Calculated properties

Calculations on B on Al's site next to interstitial N in wurtzite AlN [P63mc] with DFT-HSE06 (remark: the host may rearrange around B_Al–N_i(-3); B_Al–N_i(-3) may not be converged; shallow levels aren't counted) yield a most negative stable charge state of -3 e. Calculations on Ca on Y's site next to N on O's site in cubic Y2O3 [Ia-3] with DFT-HSE06 (remark: shallow levels aren't counted) yield a most negative stable charge state of -2 e. With DFT-HSE06, we obtain for N on O's site next to interstitial H in bixbyite In2O3 [Ia-3] (remark: shallow levels aren't counted) a most negative stable charge state of 0 e.